{"formula": "monoclinic Rb₂Tl₃GaBr₆", "sg": "C2/m", "xc": "r2SCAN+rVV10", "energy above hull [meV/atom]": 74, "cohesive energy [eV/atom]": 2.91, "density [g/cm³]": 5.08, "formation energy with spin-orbit coupling [eV/atom]": -1.143}
{"formula": "tetragonal PrBiO₂Cl₂", "sg": "P4mm", "xc": "HSE", "remark": "4f levels left out", "computed band gap [eV]": 3.59}
{"formula": "tetragonal ScZrRuZn", "sg": "P4mm", "case": "99Ru Mössbauer parameters", "xc": "r²SCAN", "isomer shift against Ru metal (Ru) [mm/s]": 0.00, "quadrupole coupling (Ru) [mm/s]": 0.12, "field gradient Vzz (Ru) [×10²¹ V/m²]": 1.57, "field gradient's asymmetry (Ru)": 0.00}
{"formula": "AgInSbS4", "sg": "Imma", "xc": "HSE", "computed band gap with spin-orbit coupling [eV]": 0.00}
{"formula": "orthorhombic ThCoGa₄", "sg": "Cmcm", "xc": "r²SCAN", "volume [Å³ per atom]": 17.6}
{"formula": "Mn4AlC2As", "sg": "P-6m2", "case": "spins ferromagnetic", "xc": "rVV10", "density of states within about 0.2 eV of the Fermi level [states/eV per atom]": 0.648, "spin polarisation near the Fermi level [%]": -17.07, "largest spin moment on one atom [μB]": 1.833}
{"formula": "triclinic potassium orthostannate", "sg": "P1̄", "case": "Cl on the O site, 2i site at (0.13, 0.66, 0.58)", "xc": "r2SCAN with HSE06 band edges", "emission width at 300 K (hole capture at charge 0) [eV]": 0.75}
{"formula": "tetragonal MgAg₂Bi", "sg": "P4/mmm", "xc": "r²SCAN", "absorption of a small sphere in water (400 to 700 nm) [μm²/μm³]": 9.8, "absorption of a small sphere in water (700 to 1350 nm) [μm²/μm³]": 3.5}
{"formula": "orthorhombic Y₂IrB₆", "sg": "Pbam", "xc": "r²SCAN", "shear modulus [GPa]": 168, "Young's modulus [GPa]": 396, "Poisson ratio": 0.18, "density [g/cm³]": 7.47, "hydrostatic bulk modulus [GPa]": 207, "universal anisotropy index": 0.11}
{"formula": "a-Co₀.₈₂Nb₀.₁₁Y₀.₀₇", "xc": "r²SCAN", "remark": "a learned potential made the glass", "density [g/cm³]": 8.367, "formation energy [eV/atom]": 0.066}
{"formula": "cubic Ir₂ZnSi", "sg": "Fm3̄m", "xc": "r²SCAN", "plasma frequency [eV]": 5.12, "rms Fermi velocity [×10⁵ m/s]": 6.85, "resistivity times mean free path [×10⁻¹⁶ Ω m²]": 17.0}
{"formula": "Mg2Ni4Si3", "sg": "Cmce", "xc": "r²SCAN", "width of hyperbolic range [eV]": 0.00, "mean interband ε2 from 800 to 2500 nm": 45}